Al2NP in P3m1, no. 156 / DFT-r2SCAN / unit cell volume (Z = 1) 59.77 Å³ / volume per atom 14.94 Å³
CdZn4Se3Te2 in C2, no. 5 / DFT-PBEsol / cell volume (20 atoms) 510.8 Å³
rock-salt CaO in Fm-3m / PET-OMat (a learned potential that was trained on PBE), at its own relaxed structure and not DFT's / unit-cell volume (8 atoms) 113.4 Å³
LaYNb2O8 in C2 / DFT-PBEsol / cell volume (24 atoms) 307.8 Å³ / volume per atom 12.82 Å³